Calculated properties

1. Sr2FeSnO6 (P4/mmm): r2SCAN+U real part of the dielectric function at 633 nm 4.6, absorptive part ε2 of the complex permittivity for 633 nm light 2.9
2. cesium lithium thulium bromide (Cs2LiTmBr6) (Fm-3m): hybrid DFT (HSE06) (remark: 4f levels left out) calculated minimum direct energy gap 5.51 eV
3. yttrium iridium telluride (Y5IrTe4) (I4/mmm): r2SCAN+rVV10 ε2^inter(0.5 eV) 24, ε2^inter(0.75 eV) 16, ε2^inter(1 eV) 12, ε2^inter(1.25 eV) 6.0, ε2^inter(1.5 eV) 3.5, ε2^inter(2 eV) 3.7
4. Bi2Ti4O11 (C2/m), -1% biaxial strain in the (001) plane: hybrid DFT (HSE06) (remark: without LO-TO splitting) top zone-centre optical mode 921 1/cm
5. cesium copper iron iodide (CsCuFe2I8) (C2/m): r2SCAN+U+rVV10 Cs 5p orbital occupancy per atom 6.0, Cs 5p-band center vs. VBM (occupied states) -8.07 eV, Cu 3d orbital occupancy per atom 9.8, Cu 3d-band center vs. VBM (occupied states) -1.42 eV, Fe 3d orbital occupancy per atom 6.1, Fe 3d-band center vs. VBM (occupied states) -5.76 eV
6. NSe2 (Im-3): rVV10 lowest optical phonon frequency at Γ (imaginary shown as negative) -30.30 1/cm
7. zirconium cobalt iridium antimonide (Zr2CoIrSb2) (Pm): DFT (r2SCAN) V/N 20 Å³ per atom
8. manganese rhodium zinc boride (Mn2Rh5ZnB2) (P4/mbm): DFT (r2SCAN) D(EF) 0.32 per eV per atom
9. molybdenum(IV) telluride (P-6m2): r2SCAN+rVV10 shifted to the HSE06 gap calculated energy difference ΔE (absorption onset minus band gap) 0.06 eV, direct absorption onset at α = 10 μm⁻¹ 1.56 eV, ideal solar cell efficiency η (thickness L = 0.5 μm, direct absorption) 30.5 %
10. aluminium thiophosphate (P-42c): r2SCAN+rVV10 (remark: without LO-TO splitting) top zone-centre optical mode 597 1/cm
11. chromium hafnium arsenide (CrHfAs2) (P-3m1): r2SCAN+rVV10 density of electronic states g(E) within roughly 0.4 eV on either side of the Fermi level 0.406 states/eV per atom, largest atomic spin magnetic moment 3.121 Bohr magnetons
12. MgCu5 (C2/m): DFT (r2SCAN) Vzz(Mg) -0.19 ×10²¹ V/m², Mg quadrupolar asymmetry parameter ηQ 0.58, magnitude of CQ(Mg) 0.915 MHz, highest Mg NQR frequency 0.259 MHz
13. TaNb3C2P2 (P3m1): BEEF-vdW (remark: doubtful: it includes the strain energy of another functional's geometry) ΔHf -0.8 eV per atom
14. thallium ruthenium oxide (Tl2Ru2O7) (Fd-3m), (331) face: DFT (r2SCAN) surface formation energy 1.0 J m-2
15. lithium indium selenide (LiIn5Se8) (P-42m): r2SCAN+rVV10 ΔE_hull 11 meV atom⁻¹, atomization energy per atom 3.37 eV per atom, calculated density 5.14 g cm⁻³
16. Zr2N2Te (P6_3/mmc): PET-OMAD-S (machine-learned potential) bulk modulus K 137 GPa